First-principles data

At the SevenNet-l3i5 (machine-learned potential) level, Li2O3 (space group C2/m) shows a unit-cell volume of 194.2 Å³ and a number of formula units Z of 4.
According to r2SCAN, Co2Pd3 (space group I4/mmm) has a unit cell volume of 135.2 Å³ and a number of atoms in the cell of 10.
At the r2SCAN level, YPt4 (space group Imma) shows a cell volume (Z = 4) of 342.8 Å³.
At the MACE-MPA-0 (machine-learned potential) level, Mo5CoPd3Pt (space group Pmm2) shows a unit cell volume (10 atoms) of 148.8 Å³.
According to r2SCAN, Na2TiMo2O9 (space group P3c1) has a volume of the conventional unit cell of 336.6 Å³ and a number of atoms in the cell of 28.
At the rev-vdW-DF2 level, Ge3Bi2Te6 (space group R-3m) shows a volume of the conventional unit cell (hexagonal axes, Z = 3) of 1005 Å³ and a volume per atom of 30.46 Å³.
At the r²SCAN+rVV10 level, PdInSb (space group P42/mmc) shows a volume of the unit cell (6 atoms) of 134.5 Å³.
At the PET-MAD-S 1.6 (machine-learned potential) level, BAlN2 (space group P3m1) shows a unit-cell volume (8 atoms) of 65.25 Å³ and a volume per atom of 8.156 Å³.
According to PBE+D3(BJ), PrBiTe2Cl2 (space group P4mm) has a volume of the conventional unit cell of 164.1 Å³ and a number of atoms in the cell of 6.
According to PET-MAD-S 1.6 (machine-learned potential), indium phosphide (space group P4/nmm) has a unit cell volume (Z = 2) of 90.16 Å³ and a volume per atom of 22.54 Å³.
According to r2SCAN, Mg2TeSO8 (space group P-4m2) has a unit cell volume (12 atoms) of 272.2 Å³.
According to HSE06, WRuN2 (space group P3m1) (remark: doubtful: it relaxed to a cell whose proportions differ from the given one's by over 8%) has a conventional cell volume (Z = 1) of 46.33 Å³.